Computed values

1. In₅CuSc₆ [Cmmm]: r2SCAN meta-GGA ρ × λ (worst axis) 27.8 ×10⁻¹⁶ Ω m²